When a N atom occupying a Te lattice site (N_Te) in Ga4HgSb4Te [#160] (at the chemical potential limit most favorable to the defect) is calculated with r2SCAN+rVV10 with HSE06 band edges, the charge-state 0 formation energy (EF at the VB maximum) is 2.83 eV and the charge-state -1 formation energy (EF at the VB maximum) is 2.85 eV. When the vanadium self-interstitial in vanadium tungsten oxide (V2WO8) [#8] (at the chemical potential limit most favorable to the defect) is calculated with r2SCAN with HSE06 band edges (remark: further charges may be stable), the charge-state +5 formation energy (EF at the VB maximum) is -9.81 eV and the charge-state +4 formation energy (EF at the VB maximum) is -7.57 eV. When an O atom occupying an As lattice site (O_As) in Ga4HgAs4Se [#160] (Wyckoff position 3a at (0, 0, 0.05), chemical potentials most favourable to the defect) is calculated with r2SCAN+rVV10 with HSE06 band edges, the charge-state +1 formation energy (EF at the VB maximum) is 1.70 eV and the charge-state -1 formation energy (EF at the VB maximum) is 2.78 eV. We ran r2SCAN with HSE06 band edges on an interstitial Li atom (Li_i) in Bi2Se3O9 [#14] (at the chemical potential limit most favorable to the defect) (remark: further charges may be stable) and found that its charge-state +1 formation energy (EF at the VB maximum) is -1.66 eV and its charge-state 0 formation energy (EF at the VB maximum) is 1.54 eV.